Simulation summary

[r2SCAN] Hf₃Ni₂Si₃ [Cmcm, orthorhombic]: thermal expansion coefficient along the a axis at 300 K = 11.5 10⁻⁶/K, α_b (300 K) = 0.2 10⁻⁶/K, linear thermal expansion coefficient along the c axis at 300 K = 12.3 10⁻⁶/K
[r2SCAN+U] tetragonal spinel trimanganese tetraoxide: thermal expansion coefficient along the a axis at 300 K = 1.9 10⁻⁶/K, α_b (300 K) = 1.9 10⁻⁶/K, linear thermal expansion coefficient along the c axis at 300 K = 17.5 10⁻⁶/K; vs experiment: linear thermal expansion coefficient 8.8 10⁻⁶/K (298 to 1073 K)
[r2SCAN] L10 MnPd [P4/mmm]: thermal expansion coefficient along the a axis at 300 K = 16.8 10⁻⁶/K, α_b (300 K) = 16.8 10⁻⁶/K, linear thermal expansion coefficient along the c axis at 300 K = 4.3 10⁻⁶/K
[r2SCAN+rVV10] 2H-molybdenum ditelluride [P6₃/mmc, hexagonal]: thermal expansion coefficient along the a axis at 300 K = 7.6 10⁻⁶/K, α_b (300 K) = 7.6 10⁻⁶/K, linear thermal expansion coefficient along the c axis at 300 K = 10.3 10⁻⁶/K
[r2SCAN] Ce₂RhIn₈ [P4/mmm, tetragonal]: thermal expansion coefficient along the a axis at 300 K = 13.8 10⁻⁶/K, α_b (300 K) = 13.8 10⁻⁶/K, linear thermal expansion coefficient along the c axis at 300 K = 14.5 10⁻⁶/K
[r2SCAN] InGaN₂ [I4̄2d, tetragonal]: thermal expansion coefficient along the a axis at 300 K = 3.8 10⁻⁶/K, α_b (300 K) = 3.8 10⁻⁶/K, linear thermal expansion coefficient along the c axis at 300 K = 4.2 10⁻⁶/K
[r2SCAN] löllingite (iron diarsenide): thermal expansion coefficient along the a axis at 300 K = 7.9 10⁻⁶/K, α_b (300 K) = 8.2 10⁻⁶/K, linear thermal expansion coefficient along the c axis at 300 K = 7.3 10⁻⁶/K
[r2SCAN] TaPd [P4/nmm]: thermal expansion coefficient along the a axis at 300 K = 6.0 10⁻⁶/K, α_b (300 K) = 6.0 10⁻⁶/K, linear thermal expansion coefficient along the c axis at 300 K = 9.7 10⁻⁶/K
[r2SCAN] LaPdIn [P6̄2m, hexagonal]: thermal expansion coefficient along the a axis at 300 K = 18.2 10⁻⁶/K, α_b (300 K) = 18.2 10⁻⁶/K, linear thermal expansion coefficient along the c axis at 300 K = 7.0 10⁻⁶/K
[r2SCAN+rVV10] Ba₃SiO [Pnma, orthorhombic]: thermal expansion coefficient along the a axis at 300 K = 3.8 10⁻⁶/K, α_b (300 K) = 13.4 10⁻⁶/K, linear thermal expansion coefficient along the c axis at 300 K = 19.0 10⁻⁶/K